DFT results

Compound, Space group, System, Functional, Minimum swap energy ΔE_swap over pairs of unlike atoms [eV]
CuGePS, R3m, -, r²SCAN, 0.97
Cr2Ti2O7, P-1, elements: metals, r²SCAN+U, 0.11